First-principles data

* HoLaTl2S4 (space group P2/m): r2SCAN+rVV10 shifted to the HSE06 gap (remark: 4f levels left out) computed optical absorption onset relative to Eg 0.98 eV, E_onset (direct absorption, α = 10/μm) 3.73 eV, α_dir(589 nm) 0.00 per μm, ideal solar cell efficiency for a 0.5 μm thick absorber with direct absorption only 3.2 %
* C12H8N2O4S (space group C2/c): r2SCAN+rVV10 shifted to the HSE06 gap computed optical absorption onset relative to Eg 0.00 eV, E_onset (direct absorption, α = 10/μm) 2.74 eV, α_dir(589 nm) 0.00 per μm, ideal solar cell efficiency for a 0.5 μm thick absorber with direct absorption only 9.5 %
* InCsPo2 (space group I4/mcm): r2SCAN shifted to the HSE06 gap + SOC computed optical absorption onset relative to Eg 0.45 eV, E_onset (direct absorption, α = 10/μm) 1.69 eV, α_dir(589 nm) 25 per μm, ideal solar cell efficiency for a 0.5 μm thick absorber with direct absorption only 18.2 %
* Bi2Pb3Se6 (space group R-3m): r2SCAN+rVV10 shifted to the HSE06 gap computed optical absorption onset relative to Eg 0.32 eV, E_onset (direct absorption, α = 10/μm) 1.81 eV, α_dir(589 nm) 24 per μm, ideal solar cell efficiency for a 0.5 μm thick absorber with direct absorption only 23.0 %
* Mn3Ni3Te2O16 (space group Cm): r2SCAN+U shifted to the HSE06 gap computed optical absorption onset relative to Eg 0.72 eV, E_onset (direct absorption, α = 10/μm) 2.70 eV, α_dir(589 nm) 0.94 per μm, ideal solar cell efficiency for a 0.5 μm thick absorber with direct absorption only 13.1 %
* C14H13IN2O3 (space group P-1): r2SCAN+rVV10 shifted to the HSE06 gap computed optical absorption onset relative to Eg 0.02 eV, E_onset (direct absorption, α = 10/μm) 3.18 eV, α_dir(589 nm) 0.00 per μm, ideal solar cell efficiency for a 0.5 μm thick absorber with direct absorption only 2.8 %
* Bi2Na3SbS6 (space group C2/m): r2SCAN shifted to the HSE06 gap + SOC computed optical absorption onset relative to Eg 0.44 eV, E_onset (direct absorption, α = 10/μm) 2.23 eV, α_dir(589 nm) 6.6 per μm, ideal solar cell efficiency for a 0.5 μm thick absorber with direct absorption only 20.2 %
* HgAgPS4 (space group Pc): r2SCAN shifted to the HSE06 gap computed optical absorption onset relative to Eg 0.43 eV, E_onset (direct absorption, α = 10/μm) 3.19 eV, α_dir(589 nm) 0.00 per μm, ideal solar cell efficiency for a 0.5 μm thick absorber with direct absorption only 4.4 %
* MgV3O8 (space group Cm): r2SCAN+U shifted to the HSE06 gap computed optical absorption onset relative to Eg 0.14 eV, E_onset (direct absorption, α = 10/μm) 1.97 eV, ideal solar cell efficiency for a 0.5 μm thick absorber with direct absorption only 21.9 %
* PuBa4S6 (space group R-3c): r2SCAN+rVV10 shifted to the HSE06 gap computed optical absorption onset relative to Eg 0.33 eV, E_onset (direct absorption, α = 10/μm) 3.04 eV, α_dir(589 nm) 0.00 per μm, ideal solar cell efficiency for a 0.5 μm thick absorber with direct absorption only 11.4 %
* MnLaCsTe3 (space group Cmcm): r2SCAN+rVV10 shifted to the HSE06 gap computed optical absorption onset relative to Eg 0.28 eV, E_onset (direct absorption, α = 10/μm) 2.79 eV, α_dir(589 nm) 0.00 per μm, ideal solar cell efficiency for a 0.5 μm thick absorber with direct absorption only 9.1 %
* K2Bi2SnSe6 (space group P-31m): r2SCAN+rVV10 shifted to the HSE06 gap computed optical absorption onset relative to Eg 0.50 eV, E_onset (direct absorption, α = 10/μm) 2.79 eV, α_dir(589 nm) 2.9 per μm, ideal solar cell efficiency for a 0.5 μm thick absorber with direct absorption only 18.0 %
* TiCr2FeO6 (space group P1): r2SCAN+U shifted to the HSE06 gap computed optical absorption onset relative to Eg 0.09 eV, E_onset (direct absorption, α = 10/μm) 3.59 eV, α_dir(589 nm) 0.00 per μm, ideal solar cell efficiency for a 0.5 μm thick absorber with direct absorption only 16.2 %
* Bi2Mg2Ca (space group P-3m1): r2SCAN shifted to the HSE06 gap + SOC computed optical absorption onset relative to Eg 0.28 eV, E_onset (direct absorption, α = 10/μm) 1.89 eV, α_dir(589 nm) 18 per μm, ideal solar cell efficiency for a 0.5 μm thick absorber with direct absorption only 13.5 %
* Re3TlSe4Cl2 (space group P-1): r2SCAN+rVV10 shifted to the HSE06 gap computed optical absorption onset relative to Eg 0.19 eV, E_onset (direct absorption, α = 10/μm) 2.84 eV, α_dir(589 nm) 0.00 per μm, ideal solar cell efficiency for a 0.5 μm thick absorber with direct absorption only 13.3 %
* Rb2SrPuBr8 (space group P2/m): r2SCAN+rVV10 shifted to the HSE06 gap computed optical absorption onset relative to Eg 0.14 eV, E_onset (direct absorption, α = 10/μm) 4.20 eV, α_dir(589 nm) 4.7 per μm, ideal solar cell efficiency for a 0.5 μm thick absorber with direct absorption only 24.3 %